SnCl2 (P21/m) by PBEsol → unit cell volume 169.5 Å³, number of atoms in the cell 6
As2 In3 P1 (Imm2) by PET-OMat-S (machine-learned potential) → unit cell volume (Z = 2) 342.5 Å³
Hf1 S4 Ti1 (P21/m) by r2SCAN → unit cell volume 228.0 Å³, number of formula units Z 2
La1 Li1 Mg1 P2 (Pmmm) by PBE → unit cell volume 96.31 Å³, number of formula units Z 1
Cu1 Na1 Se1 (P63/mmc) by WC → unit cell volume 120.4 Å³, number of formula units Z 2, volume per atom 20.07 Å³
Ca2 O6 Sn1 Ti1 (P4/mmm) by PBEsol → unit cell volume 122.0 Å³, number of formula units Z 1
Cs4 La4 S3 Se1 Te4 (R3m) by PET-OMAD-S (machine-learned potential) → unit cell volume (hexagonal axes) 1752 Å³, number of formula units Z 3
cubic Laves phase SrIr2 by r2SCAN → unit cell volume 458.3 Å³, number of atoms in the cell 24
Al1 As4 Ga1 Mg1 Sn1 (I-4) by HISS → unit cell volume (Z = 2) 396.1 Å³
Ag6 Al6 La2 Y1 (Fmmm) by r2SCAN → unit cell volume 1260 Å³, number of atoms in the cell 60
Co1 F6 Mn1 Ni1 (P-31c) by r2SCAN+U → unit cell volume 209.3 Å³, number of formula units Z 2
B2 CoAl (Pm-3m) by MS2 → unit cell volume 22.62 Å³, number of atoms in the cell 2
Ti5BSb3 (P63/mcm) by r2SCAN → unit cell volume (18 atoms) 302.2 Å³
Bi1 Nb2 O8 Sb1 (P21) by r2SCAN → unit cell volume (Z = 2) 331.4 Å³
thortveitite-type magnesium pyrophosphate by PBEsol → unit cell volume (22 atoms) 234.8 Å³, volume per atom 10.67 Å³
Pb7 S1 Te6 (R-3m) by r2SCAN → unit cell volume (hexagonal axes, Z = 3) 1410 Å³, volume per atom 33.57 Å³
Zn3SnO (Pm-3m) by HSE06 → unit cell volume (Z = 1) 79.37 Å³
Rb3Li2CuMg2ZnTeS5 (Imm2) by r2SCAN+rVV10 → unit cell volume 698.7 Å³, number of atoms in the cell 30
CdZnSeTe (Cc) by LDA → unit cell volume 435.8 Å³, number of atoms in the cell 16
Al1 Mg1 Rh2 (P4/mmm) by r2SCAN → unit cell volume (Z = 1) 55.65 Å³, volume per atom 13.91 Å³
Ba1 Ca1 Hf2 O6 (Amm2) by r2SCAN → unit cell volume 283.6 Å³, number of atoms in the cell 20
sodium peroxide (NaO) (P-62m) by PET-OMAD-S (machine-learned potential) → unit cell volume 148.9 Å³, number of atoms in the cell 12
Cu1 La3 Se7 Sn1 (P63) by r2SCAN → unit cell volume 639.9 Å³, number of atoms in the cell 24
AlB2-type tantalum diboride by PET-OMat-S (machine-learned potential) → unit cell volume (Z = 1) 27.65 Å³
Nb1 Pt1 Ru2 (P4/mmm) by PBEsol → unit cell volume 58.01 Å³, number of atoms in the cell 4
La4PdO7 (C2/m) by r2SCAN → unit cell volume (24 atoms) 370.5 Å³
In3GaN4 (P-43m) by PBE → unit cell volume 119.4 Å³, number of formula units Z 1
Be1 O2 Zn1 (P3m1) by PBE → unit cell volume 38.33 Å³, number of atoms in the cell 4, volume per atom 9.582 Å³
Na2 O3 Zn2 (P43212) by r2SCAN → unit cell volume 355.4 Å³, number of atoms in the cell 28
Ca2 F6 K1 Rb1 (Fm-3m) by MACE-MPA-0+D3(BJ) (machine-learned potential) → unit cell volume 719.8 Å³, number of formula units Z 4
Cd1 In1 Mg5 Na1 O8 (Immm) by r2SCAN → unit cell volume (Z = 2) 336.6 Å³, volume per atom 10.52 Å³
Hf2 Li1 N3 (P-3m1) by PBEsol → unit cell volume 68.10 Å³, number of atoms in the cell 6